We ran PBEsol on Al1 Hg2 Li1 Se4 (space group I-4, no. 82) and found that its cell volume is 411.2 Å³, its number of atoms in the cell is 16 and its volume per atom is 25.70 Å³.

When Ca1 Li1 Sb1 (space group Pnma, no. 62) is calculated with r²SCAN+rVV10, the cell volume is 291.1 Å³, the number of formula units Z is 4 and the volume per atom is 24.26 Å³.

When Cu3 In1 O6 (space group C2/m, no. 12) is calculated with r²SCAN, the cell volume is 243.2 Å³ and the number of formula units Z is 2.

When Br1 Lu1 S1 (space group Pmmn, no. 59) is calculated with r²SCAN+D4, the cell volume (6 atoms) is 169.3 Å³ and the volume per atom is 28.21 Å³.

When Bi1 Ca1 Cu1 (space group F-43m, no. 216) is calculated with r²SCAN, the cell volume (Z = 4) is 293.1 Å³ and the volume per atom is 24.42 Å³.

When reidite (ZrSiO4) (space group I41/a) is calculated with PBEsol, the cell volume is 234.5 Å³, the number of formula units Z is 4 and the volume per atom is 9.770 Å³.

When Pd3AuB (space group Pm-3m) is calculated with r²SCAN, the cell volume is 72.05 Å³ and the number of atoms in the cell is 5.

When empressite (AgTe) is calculated with HSE06, the cell volume is 860.2 Å³ and the number of atoms in the cell is 32.

We ran r²SCAN on Mn1 Si3 V12 (space group Pmmm, no. 47) and found that its cell volume (16 atoms) is 204.3 Å³.

We ran PBE+D3(BJ) on Mo1 S5 Se1 Te2 W3 (space group Pm, no. 6) and found that its cell volume is 235.0 Å³ and its number of formula units Z is 1.

We ran PBEsol on Cd2 P2 Sr1 (space group P-3m1, no. 164) and found that its cell volume (Z = 1) is 115.9 Å³.

When Hf1 S4 Se2 Sn2 (space group Cm, no. 8) is calculated with r²SCAN+D3(BJ), the cell volume (Z = 2) is 428.1 Å³ and the volume per atom is 23.79 Å³.

When Bi6 La1 Y5 (space group C2/m, no. 12) is calculated with r²SCAN, the cell volume (Z = 2) is 779.9 Å³ and the volume per atom is 32.50 Å³.

We ran HSE06 on FeSbO4 (space group I41md) and found that its cell volume is 263.8 Å³ and its number of atoms in the cell is 24.

When Ta2MnPd9 (space group P4/mmm) is calculated with PET-OMat-S (machine-learned potential), the cell volume is 185.8 Å³, the number of formula units Z is 1 and the volume per atom is 15.49 Å³.

We ran r²SCAN on Ir1 P1 Zr1 (space group P2₁/m, no. 11) and found that its cell volume (Z = 6) is 277.9 Å³ and its volume per atom is 15.44 Å³.

When Ni3 Ru1 Y4 (space group I4/mmm, no. 139) is calculated with HSE06, the cell volume (32 atoms) is 616.0 Å³.

We ran HSEsol on B6 Mg1 Nb2 (space group P6/mmm, no. 191) and found that its cell volume (Z = 1) is 80.62 Å³ and its volume per atom is 8.958 Å³.

We ran PBEsol on Ir1 Ru2 Sc3 (space group P-3m1, no. 164) and found that its cell volume is 191.2 Å³ and its number of formula units Z is 2.

We ran r²SCAN on Ag2 Na2 Zn15 (space group R-3m, no. 166) and found that its cell volume (hexagonal axes, 57 atoms) is 907.4 Å³.

We ran PET-OMAD-S+D3(BJ) (machine-learned potential) on Al3 Ga1 N4 (space group P-43m, no. 215) and found that its cell volume is 84.18 Å³ and its number of formula units Z is 1.

We ran PBEsol on Ca1 O6 Pb1 Ti2 (space group P4/mmm, no. 123) and found that its cell volume (10 atoms) is 116.8 Å³.

When As1 I1 Sr2 (space group R-3m, no. 166) is calculated with rev-vdW-DF2, the cell volume (hexagonal axes) is 429.7 Å³ and the number of atoms in the cell is 12.

When O4 Sb1 Sc1 (space group I-4, no. 82) is calculated with HSE06, the cell volume is 327.6 Å³ and the number of formula units Z is 2.

We ran r²SCAN on Cu2 Na1 (space group P6/mmm, no. 191) and found that its cell volume (3 atoms) is 54.33 Å³ and its volume per atom is 18.11 Å³.

We ran optB88-vdW on alpha-MnMoO4 (space group C2/m) and found that its cell volume is 677.8 Å³, its number of atoms in the cell is 48 and its volume per atom is 14.12 Å³.

When Ca1 N2 Ta1 (space group I4₁/amd, no. 141) is calculated with HSE12s, the cell volume (16 atoms) is 188.0 Å³.

We ran PBEsol on Ti2TaCo6Al3 (space group Pmm2) and found that its cell volume (12 atoms) is 148.7 Å³.

When Al2 Ca1 Mg1 Pt2 (space group P-3m1, no. 164) is calculated with r²SCAN, the cell volume is 114.0 Å³ and the number of atoms in the cell is 6.

When As1 Bi5 Po6 Se3 (space group Cm, no. 8) is calculated with r²SCAN+D3(BJ), the cell volume (30 atoms) is 999.5 Å³.

When NaLiBe2Sb2 (space group P-3m1) is calculated with PET-OMAD-S (machine-learned potential), the cell volume (6 atoms) is 116.3 Å³ and the volume per atom is 19.39 Å³.

When Ru2 Ta2 W3 (space group R-3m, no. 166) is calculated with PET-MAD-S 1.6 (machine-learned potential), the cell volume (hexagonal axes) is 332.3 Å³ and the number of atoms in the cell is 21.